Calculated properties

| crystal | symmetry | system | method | mean absorption cross section per unit volume of a small sphere in water at wavelengths from 400 to 700 nm [μm² per μm³] | mean absorption cross section per unit volume of a small sphere in water at wavelengths from 700 to 1350 nm [μm² per μm³] | avg. imaginary dielectric constant from band-to-band transitions (800–2500 nm) |
|---|---|---|---|---|---|---|
| Pb<sub>3</sub>Sb<sub>8</sub> | R-3m, #166 | wavelength: 633, thickness: 10 | r²SCAN | 6.2 | 1.5 | 102.1 |